Simulation summary

When BaHgPa$_2$O$_7$ in I$\bar{4}$m2 is calculated with r2SCAN, the ⟨q$_{Bader}$⟩(Ba) is 1.60 e, the ⟨q$_{Bader}$⟩(Hg) is 1.05 e, the ⟨q$_{Bader}$⟩(Pa) is 2.96 e and the ⟨q$_{Bader}$⟩(O) is -1.22 e.

When FeGeAsO in P4/nmm is calculated with r2SCAN+rVV10, the ⟨q$_{Bader}$⟩(Fe) is 1.34 e, the ⟨q$_{Bader}$⟩(Ge) is 0.30 e, the ⟨q$_{Bader}$⟩(As) is -0.31 e and the ⟨q$_{Bader}$⟩(O) is -1.33 e.

We ran r2SCAN on MnNi$_9$Al$_2$ in P4/mmm and found that its ⟨q$_{Bader}$⟩(Mn) is 0.69 e, its ⟨q$_{Bader}$⟩(Ni) is -0.53 e and its ⟨q$_{Bader}$⟩(Al) is 2.04 e.

We ran r2SCAN+rVV10 on LiCePo$_2$ in R$\bar{3}$m and found that its ⟨q$_{Bader}$⟩(Li) is 0.90 e, its ⟨q$_{Bader}$⟩(Ce) is 1.62 e and its ⟨q$_{Bader}$⟩(Po) is -1.26 e.

We ran r2SCAN+rVV10 on RbLaCdTe$_3$ in Cmcm and found that its ⟨q$_{Bader}$⟩(Rb) is 0.81 e, its ⟨q$_{Bader}$⟩(La) is 1.75 e, its ⟨q$_{Bader}$⟩(Cd) is 0.46 e and its ⟨q$_{Bader}$⟩(Te) is -1.01 e.

When Ag$_2$Cd$_3$Cl$_8$ in C2/m is calculated with r2SCAN+rVV10, the ⟨q$_{Bader}$⟩(Ag) is 0.58 e, the ⟨q$_{Bader}$⟩(Cd) is 1.22 e and the ⟨q$_{Bader}$⟩(Cl) is -0.60 e.

We ran r2SCAN+rVV10 on hoernesite (Mg$_3$(AsO$_4$)$_2$·8H$_2$O) and found that its ⟨q$_{Bader}$⟩(Mg) is 1.77 e, its ⟨q$_{Bader}$⟩(H) is 0.64 e, its ⟨q$_{Bader}$⟩(As) is 2.82 e and its ⟨q$_{Bader}$⟩(O) is -1.32 e.

When ZrIrIn in P$\bar{6}$2m is calculated with r2SCAN, the ⟨q$_{Bader}$⟩(Zr) is 1.65 e, the ⟨q$_{Bader}$⟩(Ir) is -1.80 e and the ⟨q$_{Bader}$⟩(In) is 0.15 e.

We ran r2SCAN on CaRu$_2$PN in Cmcm and found that its ⟨q$_{Bader}$⟩(Ca) is 1.42 e, its ⟨q$_{Bader}$⟩(Ru) is 0.17 e, its ⟨q$_{Bader}$⟩(P) is -0.49 e and its ⟨q$_{Bader}$⟩(N) is -1.28 e.

When ZnMnSiO$_5$ in P$\bar{1}$ is calculated with r2SCAN+U, the ⟨q$_{Bader}$⟩(Zn) is 1.40 e, the ⟨q$_{Bader}$⟩(Mn) is 2.09 e, the ⟨q$_{Bader}$⟩(Si) is 3.32 e and the ⟨q$_{Bader}$⟩(O) is -1.36 e.

When Ca$_2$CoRhO$_6$ in P$\bar{1}$ is calculated with r2SCAN+U, the ⟨q$_{Bader}$⟩(Ca) is 1.62 e, the ⟨q$_{Bader}$⟩(Co) is 1.74 e, the ⟨q$_{Bader}$⟩(Rh) is 1.81 e and the ⟨q$_{Bader}$⟩(O) is -1.13 e.

We ran r2SCAN on ZrRhIrSn in I-4m2 and found that its ⟨q$_{Bader}$⟩(Zr) is 1.70 e, its ⟨q$_{Bader}$⟩(Rh) is -0.79 e, its ⟨q$_{Bader}$⟩(Ir) is -1.35 e and its ⟨q$_{Bader}$⟩(Sn) is 0.43 e.

We ran r2SCAN on ScFe$_2$Si$_2$ in Pbcm and found that its ⟨q$_{Bader}$⟩(Sc) is 1.56 e, its ⟨q$_{Bader}$⟩(Fe) is -0.36 e and its ⟨q$_{Bader}$⟩(Si) is -0.42 e.

When K$_2$Al$_2$As$_2$O$_7$ in P$\bar{3}$m1 is calculated with r2SCAN, the ⟨q$_{Bader}$⟩(K) is 0.87 e, the ⟨q$_{Bader}$⟩(Al) is 2.57 e, the ⟨q$_{Bader}$⟩(As) is 1.76 e and the ⟨q$_{Bader}$⟩(O) is -1.49 e.

When Na$_2$Ag$_2$CdCl$_6$ in C2/m is calculated with r2SCAN, the ⟨q$_{Bader}$⟩(Na) is 0.88 e, the ⟨q$_{Bader}$⟩(Ag) is 0.63 e, the ⟨q$_{Bader}$⟩(Cd) is 1.21 e and the ⟨q$_{Bader}$⟩(Cl) is -0.71 e.

When EuMgSi in Pnma is calculated with r2SCAN, the ⟨q$_{Bader}$⟩(Eu) is 1.19 e, the ⟨q$_{Bader}$⟩(Mg) is 1.46 e and the ⟨q$_{Bader}$⟩(Si) is -2.65 e.